Calculated properties

r2SCAN predicts that NaPd6As4 in P-6m2, No. 187 has a unit-cell volume of 182.9 Å³ and a number of formula units Z of 1. vdW-DF-cx predicts that MgZn3Te4 in P-4m2, No. 115 has a volume of the conventional unit cell of 237.2 Å³, a number of formula units Z of 1 and a volume per atom of 29.65 Å³. PBEsol predicts that Ca2Pt3Cu in R-3m, No. 166 has a unit cell volume (hexagonal axes, 18 atoms) of 318.0 Å³. r2SCAN predicts that Ta3Ni20B6 in Fm-3m, No. 225 has a unit cell volume of 1155 Å³ and a number of atoms in the cell of 116. BEEF-vdW predicts that Zr3CuAs in Cmcm, No. 63 has a unit cell volume of 412.5 Å³, a number of formula units Z of 4 and a volume per atom of 20.62 Å³. PBEsol predicts that InGa2Al3As4P2 in P1, No. 1 has a cell volume V of 272.2 Å³ and a number of atoms in the cell of 12. r2SCAN predicts that Ti4CrN5 in I4/mmm, No. 139 has a unit cell volume (20 atoms) of 188.5 Å³. LDA predicts that ScGe2GaTe5 in P3m1, No. 156 has a volume of the conventional unit cell (9 atoms) of 234.0 Å³ and a volume per atom of 26.00 Å³. Stillinger-Weber (force field) predicts that ordered ZnS0.25Se0.75 in Amm2, No. 38 has a unit cell volume (16 atoms) of 353.1 Å³ and a volume per atom of 22.07 Å³. WC gives half-Heusler NaMgP a volume of the unit cell (Z = 4) of 256.0 Å³. r2SCAN+U predicts that Cu2TaF8 in P-3m1, No. 164 has a cell volume V (11 atoms) of 145.3 Å³ and a volume per atom of 13.21 Å³. PBE+U predicts that CsVF6 in P4_2/mcm, No. 132 has a volume of the unit cell (Z = 2) of 329.4 Å³. MACE-MPA-0 (machine-learned potential) gives BiScO3 in Pmm2, No. 25 a cell volume of 78.28 Å³, a number of atoms in the cell of 5 and a volume per atom of 15.66 Å³. r2SCAN gives InBiTe2 in Cm, No. 8 a volume of the conventional unit cell (Z = 2) of 284.5 Å³. r2SCAN+rVV10 gives RbAlSi in C2/m, No. 12 a unit cell volume (12 atoms) of 371.5 Å³. r2SCAN predicts that Zr5Mn in P4/mmm, No. 123 has a unit cell volume of 131.4 Å³ and a number of formula units Z of 1. r2SCAN gives Zr2Fe3Ni in P6_3/mmc, No. 194 a unit cell volume (12 atoms) of 174.7 Å³. PBEsol predicts that CaY2O4 in Cmcm, No. 63 has a unit cell volume of 387.9 Å³ and a number of atoms in the cell of 28. PBE gives ZrTiGe2 in P-6m2, No. 187 a unit-cell volume of 76.46 Å³ and a number of formula units Z of 1. r2SCAN gives In2SnTe in I-42d, No. 122 a conventional cell volume (16 atoms) of 585.0 Å³ and a volume per atom of 36.56 Å³. PBEsol predicts that Ru2Co3PtAl2 in Pmmm, No. 47 (remark: doubtful: it relaxed to a cell whose proportions differ from the given one's by over 8%) has a cell volume V of 98.32 Å³, a number of atoms in the cell of 8 and a volume per atom of 12.29 Å³. MACE-MPA-0 (machine-learned potential) predicts that wurtzite InP in P6_3mc, No. 186 has a unit cell volume (Z = 2) of 106.7 Å³. r2SCAN predicts that Ca2H3Cl in P-3m1, No. 164 has a unit cell volume (6 atoms) of 83.82 Å³. r2SCAN gives LiInSn2 in P4_32_12, No. 96 a volume of the conventional unit cell (Z = 4) of 405.6 Å³.